Simulation summary

ScAu₃Al₂ (P6₃/mmc, no. 194) by r2SCAN → volume 18 Å3/atom
La₂Rh₃GeSi₄ (P4̄m2, no. 115) by r2SCAN → free-carrier plasma frequency 4.05 eV, Fermi velocity v_F (rms) 5.02 ×10⁵ m/s, ρλ 16.1 ×10⁻¹⁶ Ω m², smallest intraband plasma frequency 1.79 eV, plasma frequency along the direction where it is highest 4.80 eV, resistivity–mean free path product along the best axis 11.8 ×10⁻¹⁶ Ω m²
Y₂RhPtIn₄ (Amm2, no. 38) by r2SCAN → real relative permittivity (n² − k²) at 633 nm -0.69, imaginary part of the relative permittivity at 633 nm 18
Cs2VBr4Cl2 (Fmmm) by r2SCAN+U+rVV10 → electron occupation of the 5p subshell per cesium atom 6.0, barycentre of the filled part of the Cs 5p band referenced to the valence band edge E_v -6.57 eV, electron occupation of the 3d subshell per vanadium atom 3.4, barycentre of the filled part of the V 3d band referenced to the valence band edge E_v -2.59 eV, electron occupation of the 4p subshell per bromine atom 5.5, barycentre of the filled part of the Br 4p band referenced to the valence band edge E_v -1.52 eV
Ti₈Bi (I4/mmm, no. 139) by r2SCAN → ρλ along the worst axis 17.6 ×10⁻¹⁶ Ω m²
Zr₂VNi₄Si₄ (Imm2, no. 44) by WC → magnetization M 0.1 μB per atom
Sr₂PO₃N (Pnma, no. 62), electrons in the conduction band by r2SCAN + SOC → (S²σ/τ)_max at room temperature 2.9 ×10¹⁰ W/(m K² s)
Bi₂Sb (P3̄m1, no. 164) by r2SCAN+rVV10 → plasma frequency along the a axis 10.67 eV, plasma frequency along the b axis 10.67 eV, intraband plasma frequency for c-axis polarisation 10.67 eV, ω_p (maximum over directions) 10.67 eV
Ni2In-type CaF2 (P63/mmc) by r2SCAN → electron occupation of the 2p subshell per fluorine atom 5.8, barycentre of the filled part of the F 2p band referenced to the valence band edge E_v -1.77 eV
La₂Mn₂Se₅ (Ima2, no. 46) by r2SCAN+rVV10 → electron occupation of the 5d subshell per lanthanum atom 1.7, electron occupation of the 4f subshell per lanthanum atom 0.2, barycentre of the filled part of the La 4f band referenced to the valence band edge E_v -2.28 eV, electron occupation of the 3d subshell per manganese atom 5.3, barycentre of the filled part of the Mn 3d band referenced to the valence band edge E_v -3.25 eV, electron occupation of the 4p subshell per selenium atom 4.8
molybdenum diphosphide (MoP₂) (C2/m, no. 12), +2.4% uniaxial strain along [001], other dimensions held by OFR2 → near-Fermi-level density of states (DOS, window half-width ≈ 0.2 eV) 0.238 states/eV per atom
MgO (Fm-3m), interstitial F by r2SCAN, against HSE06's band edges → donor transition level below the conduction band minimum 3.59 eV, acceptor ionization energy 2.95 eV, deepest defect level measured from the nearest band edge 2.95 eV